First-principles data

With r2SCAN, we obtain for Na2ZnInF8 (P2/m) an electron DOS effective mass of 24 m₀, an effective density of states at the conduction band edge at 300 K of 2.9e+21 per cm³, a valence-band hole effective mass of 26 m₀, a hole DOS effective mass of 19 m₀, an effective density of states at the valence band edge at 300 K of 2.2e+21 per cm³ and a VB1–VB2 splitting in the spin channel of the VBM of 0.07 eV. Calculations on IrSnSe4 (P2/m) (on the lattice of IrSnS4) with LDA (VWN) yield a density of electronic states g(E) within roughly 0.2 eV on either side of the Fermi level of 0.338 states/eV per atom.